First-principles data

r²SCAN run on Ag2BaF8Zr (space group P2/m, monoclinic) finished: silver electric field gradient (Vzz) = 9.85 ×10²¹ V/m², Ag-site field-gradient asymmetry parameter = 0.16, barium electric field gradient (Vzz) = -14.8 ×10²¹ V/m², Ba-site field-gradient asymmetry parameter = 0.29, Ba quadrupolar coupling constant CQ (absolute value) = 84.5 MHz, highest ν_NQR(Ba) = 42.8 MHz
r²SCAN run on Zr3Pd4Cu2 (space group C2/m) finished: copper electric field gradient (Vzz) = 0.70 ×10²¹ V/m², Cu-site field-gradient asymmetry parameter = 0.30, Cu quadrupolar coupling constant CQ (absolute value) = 3.71 MHz, highest ν_NQR(Cu) = 1.88 MHz
r²SCAN run on AgInSn3 (space group C2/m, monoclinic) finished: silver electric field gradient (Vzz) = 1.34 ×10²¹ V/m², Ag-site field-gradient asymmetry parameter = 0.53, indium electric field gradient (Vzz) = 7.07 ×10²¹ V/m², In-site field-gradient asymmetry parameter = 0.35, In quadrupolar coupling constant CQ (absolute value) = 132 MHz, highest ν_NQR(In) = 21.8 MHz
r²SCAN run on Al6AuCuY2 (space group P4mm, tetragonal) finished: copper electric field gradient (Vzz) = 0.02 ×10²¹ V/m²
r²SCAN run on CdCs2O4Zn2 (space group C2/m, monoclinic) finished: cesium electric field gradient (Vzz) = -8.70 ×10²¹ V/m², Cs-site field-gradient asymmetry parameter = 0.47, Cs quadrupolar coupling constant CQ (absolute value) = 0.721 MHz, highest ν_NQR(Cs) = 0.151 MHz, cadmium electric field gradient (Vzz) = 24.2 ×10²¹ V/m², Cd-site field-gradient asymmetry parameter = 0.25
r²SCAN run on BaCmF5 (space group C2/c, monoclinic) finished: barium electric field gradient (Vzz) = 5.90 ×10²¹ V/m², Ba-site field-gradient asymmetry parameter = 0.73, Ba quadrupolar coupling constant CQ (absolute value) = 33.7 MHz, highest ν_NQR(Ba) = 18.3 MHz
r²SCAN run on AgIr2La5 (space group I4/mcm, tetragonal) finished: silver electric field gradient (Vzz) = -5.82 ×10²¹ V/m², Ag-site field-gradient asymmetry parameter = 0.00
r²SCAN run on BaGaGe2Zn (space group I-4m2, tetragonal) finished: barium electric field gradient (Vzz) = 2.85 ×10²¹ V/m², Ba-site field-gradient asymmetry parameter = 0.00, Ba quadrupolar coupling constant CQ (absolute value) = 16.3 MHz, highest ν_NQR(Ba) = 8.14 MHz, zinc electric field gradient (Vzz) = -0.35 ×10²¹ V/m², Zn-site field-gradient asymmetry parameter = 0.00
r²SCAN+rVV10 run on Cl8H2NaRe (space group P-1, triclinic) finished: sodium electric field gradient (Vzz) = -0.43 ×10²¹ V/m², Na-site field-gradient asymmetry parameter = 0.43, Na quadrupolar coupling constant CQ (absolute value) = 1.09 MHz, highest ν_NQR(Na) = 0.559 MHz, rhenium electric field gradient (Vzz) = -19.1 ×10²¹ V/m², Re-site field-gradient asymmetry parameter = 0.28
r²SCAN run on Ca2Ga2Ru (space group Immm, orthorhombic) finished: calcium electric field gradient (Vzz) = 1.23 ×10²¹ V/m², Ca-site field-gradient asymmetry parameter = 0.96, Ca quadrupolar coupling constant CQ (absolute value) = 1.21 MHz, highest ν_NQR(Ca) = 0.234 MHz, ruthenium electric field gradient (Vzz) = -3.15 ×10²¹ V/m², Ru-site field-gradient asymmetry parameter = 0.54
r²SCAN run on AgAsPd2 (space group P4/mmm, tetragonal) finished: silver electric field gradient (Vzz) = 1.19 ×10²¹ V/m², Ag-site field-gradient asymmetry parameter = 0.00, arsenic electric field gradient (Vzz) = -2.62 ×10²¹ V/m², As-site field-gradient asymmetry parameter = 0.00, As quadrupolar coupling constant CQ (absolute value) = 19.7 MHz, highest ν_NQR(As) = 9.85 MHz
r²SCAN run on ordered Mg0.25Zn1.75Ga3 (space group R-3, rhombohedral) finished: magnesium electric field gradient (Vzz) = 1.06 ×10²¹ V/m², Mg-site field-gradient asymmetry parameter = 0.00, Mg quadrupolar coupling constant CQ (absolute value) = 5.10 MHz, highest ν_NQR(Mg) = 1.53 MHz
r²SCAN run on Ga3RuSr (space group C2/m, monoclinic) finished: strontium electric field gradient (Vzz) = -3.62 ×10²¹ V/m², Sr-site field-gradient asymmetry parameter = 0.10, Sr quadrupolar coupling constant CQ (absolute value) = 26.7 MHz, highest ν_NQR(Sr) = 4.45 MHz, ruthenium electric field gradient (Vzz) = 1.56 ×10²¹ V/m², Ru-site field-gradient asymmetry parameter = 0.27
r²SCAN+rVV10 run on F2InTl (space group P4mm, tetragonal) finished: thallium electric field gradient (Vzz) = -4.00 ×10²¹ V/m², Tl-site field-gradient asymmetry parameter = 0.00, indium electric field gradient (Vzz) = -9.28 ×10²¹ V/m², In-site field-gradient asymmetry parameter = 0.00, In quadrupolar coupling constant CQ (absolute value) = 173 MHz, highest ν_NQR(In) = 28.9 MHz
r²SCAN run on Cr3Se6Tl2 (space group C2/m, monoclinic) finished: thallium electric field gradient (Vzz) = -11.7 ×10²¹ V/m², Tl-site field-gradient asymmetry parameter = 0.16
r²SCAN+U run on GaMnO5Y (space group Pbam, orthorhombic) finished: yttrium electric field gradient (Vzz) = 4.39 ×10²¹ V/m², Y-site field-gradient asymmetry parameter = 0.96, manganese electric field gradient (Vzz) = -2.25 ×10²¹ V/m², Mn-site field-gradient asymmetry parameter = 0.81, Mn quadrupolar coupling constant CQ (absolute value) = 18.0 MHz, highest ν_NQR(Mn) = 4.90 MHz